First-principles data

r2SCAN+rVV10 run on Pb6WO6(BO3)2 (space group Cmcm) finished: unit cell volume (84 atoms) = 1353 Å³
DFT (r2SCAN) run on Bi4H2OSr8 (space group #139) finished: unit cell volume = 898.2 Å³, number of formula units Z = 2